benitoite-type BaTiSi3O9(0001)/tetragonal CuInSe2(101) interface by r²SCAN+rVV10 → ideal work of separation (W_sep) 0.804 J/m2, minimum interfacial distance 2.10 Å, potential step due to the interface dipole -1.04 eV
orthorhombic Ba2MgBi2 (Ibam), holes by r²SCAN+SOC (remark: The undoped crystal's own electrons and holes change the coefficient by 10 μV/K or more up to 10¹⁸ per cm³ at 600 K and up to 10¹⁹ at 900 K, and the second set's often at heavier doping and lower temperature too. Those values hang on the gap, and on giving electrons and holes the same relaxation time. r2SCAN usually makes a gap too narrow. HSE06 gives these bands a gap of 0.51 eV) → Seebeck coefficient α for a doping density of 1e+18/cm³ at 300 K 433 uV/K, Seebeck coefficient α for a doping density of 1e+19/cm³ at 300 K 246 uV/K, Seebeck coefficient α for a doping density of 1e+20/cm³ at 300 K 111 uV/K, Seebeck coefficient α for a doping density of 1e+21/cm³ at 300 K 34 uV/K
monoclinic Na3TlIn2Br6 (C2/m) by r²SCAN+SOC → energy separation of the spin-split valence bands 0.00 meV, valence-band spin-splitting constant 0.00 eV Å, conduction-band spin splitting 0.00 meV, CB spin-splitting coefficient α 0.00 eV Å
tetragonal YTiNi (P4/nmm) by DFT-r2SCAN → electron-phonon interaction constant λel-ph 0.49, percentage of the electron-phonon coupling constant λ from the three lowest branches 36 %, superconducting critical temperature Tc 0.98 K, anisotropic superconducting transition temperature 1.1 K, McMillan Tc 1.1 K, superconducting transition temperature from the Allen–Dynes formula 1.2 K
K2HfCl2I4 (C2/m), +2.4% uniaxial strain along [001], other dimensions held by SevenNet-0 (machine-learned potential) → energy relative to the unstrained structure 1.004 meV per atom, uniaxial stress σ (positive in tension) 0.331 GPa
rhombohedral K2IrTa3O12 (R-3m) by DFT-r2SCAN → total DOS at the Fermi energy calculated with SOC 0.15 per eV per atom, cohesive energy including spin-orbit coupling 5.92 eV per atom
triclinic Mn2SnV3(PO4)6 (P1) by r²SCAN+U → formation energy from the elements -2.46 eV per atom
GdTaO4 (P2/c), Cd substituting for Gd, 1 in 4 by DFT-PBEsol → substitution energy 8.71 eV